First-principles data

| Crystal | Symmetry | Theory | Remark | Result |
|---|---|---|---|---|
| FeRhO6S | P21/m, no. 11 | r2SCAN+U+rVV10 | - | unit cell volume 770.4 Å³; number of formula units Z 8; volume per atom 10.70 Å³ |
| WVSb4 | Cm, no. 8 | HSE06 | - | unit cell volume (12 atoms) 248.3 Å³ |
| Sr2NiCuSb2 | P-6m2 | r2SCAN | - | unit cell volume (6 atoms) 154.5 Å³ |
| SnHg2GeAsP3 | P1, no. 1 | PET-MAD-S 1.6 (machine-learned potential) | - | volume of the unit cell (8 atoms) 196.8 Å³; volume per atom 24.60 Å³ |
| ThCr2Si2-type Ni2LaAs2 | - | r2SCAN | - | unit-cell volume 173.5 Å³; number of formula units Z 2 |
| Cu4AlTa | F-43m, no. 216 | HSE06 | - | cell volume 320.8 Å³; number of atoms in the cell 24 |
| SnHfO4 | P21/c, no. 14 | PBE | - | volume of the conventional unit cell (Z = 2) 155.1 Å³ |
| NiBiNa4O6 | C2, no. 5 | r2SCAN+U | - | volume of the unit cell 280.8 Å³; number of formula units Z 2 |
| NbBiS2 | P63/mmc, no. 194 | r2SCAN | - | volume of the unit cell 175.1 Å³; number of atoms in the cell 8 |
| Mn3GeC | Pm-3m | PBEsol | - | cell volume (5 atoms) 52.53 Å³ |
| GaPdNb | P-6m2, no. 187 | PET-OMat-S (machine-learned potential) | - | volume of the unit cell 48.24 Å³; number of formula units Z 1 |
| W2AlLiO8 | C2/c, no. 15 | r2SCAN | - | conventional cell volume 496.3 Å³; number of atoms in the cell 48 |
| PbTe | Pm-3m, no. 221 | r2SCAN+rVV10 | - | unit cell volume 62.10 Å³; number of atoms in the cell 2 |
| TaHfVC3 | I4mm, no. 107 | PBEsol | - | volume of the unit cell 128.6 Å³; number of formula units Z 2; volume per atom 10.72 Å³ |
| BaIrAgIn2 | P4/mmm | r2SCAN | - | cell volume V 140.6 Å³; number of formula units Z 1; volume per atom 28.11 Å³ |
| PtCoSi2 | P4mm, no. 99 | PET-OMat-S (machine-learned potential) | - | conventional cell volume (4 atoms) 52.28 Å³; volume per atom 13.07 Å³ |
| CdHg3S2Te2 | Cmm2 | PBE | - | cell volume V (16 atoms) 504.8 Å³ |
| SnSi4C5 | Imm2, no. 44 | r2SCAN | - | unit-cell volume (20 atoms) 226.2 Å³ |
| CuInCr4Se8 | F-43m | r2SCAN | - | unit cell volume (Z = 4) 1203 Å³ |
| InAu2Ni2Pd | P3m1, no. 156 | r2SCAN | doubtful: this method may have relaxed the cell to another structure than the given one | cell volume V 91.12 Å³; number of formula units Z 1 |
| W3Nb2Ta2As2 | I4/mmm, no. 139 | r2SCAN | - | cell volume V 307.3 Å³; number of formula units Z 2 |
| Sc2Sb | P4/nmm, no. 129 | r2SCAN | - | cell volume 139.4 Å³; number of atoms in the cell 6 |
| Al3GaIn3P7 | R3m, no. 160 | PBEsol | - | cell volume V (hexagonal axes, Z = 3) 942.6 Å³; volume per atom 22.44 Å³ |
| Al3As2P | Cc, no. 9 | PET-OMat-S (machine-learned potential) | - | volume of the unit cell 542.3 Å³; number of formula units Z 4; volume per atom 22.60 Å³ |
| C4H10N10O8P2Zn3 | C2/c | r2SCAN+rVV10 | - | volume of the conventional unit cell 1424 Å³; number of formula units Z 4 |
| AlIn2PTe3 | Cm, no. 8 | HSE06 | - | unit cell volume 435.1 Å³; number of atoms in the cell 14 |
| Pt4BaGe4 | I4/m, no. 87 | r2SCAN | - | cell volume (18 atoms) 364.0 Å³ |
| InMg2Ca3 | P-3m1, no. 164 | r2SCAN | - | volume of the conventional unit cell (12 atoms) 356.6 Å³ |
| PbSr4Te5 | I4/m, no. 87 | PBEsol | - | conventional cell volume 712.3 Å³; number of formula units Z 2; volume per atom 35.61 Å³ |
| IrRb2CsF6 | Pmmn, no. 59 | r2SCAN | - | volume of the unit cell (Z = 2) 431.4 Å³; volume per atom 21.57 Å³ |
| Hg2STe | R3m, no. 160 | LDA | - | cell volume V (hexagonal axes) 345.8 Å³; number of formula units Z 3 |
| SiGe | Pm, no. 6 | PET-MAD-S 1.6 (machine-learned potential) | - | unit cell volume 256.8 Å³; number of formula units Z 6; volume per atom 21.40 Å³ |